Within rSCAN, TaCuN2 (R-3m) is found to have a unit cell volume (hexagonal axes) of 128.2 Å³ and a number of formula units Z of 3.